{"formula": "La2Ni2Br", "sg": "P-6m2, no. 187", "xc": "r²SCAN, with faces that a learned potential relaxed and DFT didn't", "formation energy of a 5 nm particle, from slabs that a learned potential relaxed and DFT didn't [eV per atom]": -0.722}